| Crystal | Space group | Theory | Elastic stiffness C44 [GPa] | Elastic stiffness C55 [GPa] | Elastic stiffness C66 [GPa] | Elastic stiffness C15 [GPa] | Elastic stiffness C25 [GPa] | Elastic stiffness C35 [GPa] |
|---|---|---|---|---|---|---|---|---|
| NaCaAlF6·H2O | P21/c | r²SCAN | 32.2 | 33.6 | 46.5 | -6.0 | -1.1 | -7.9 |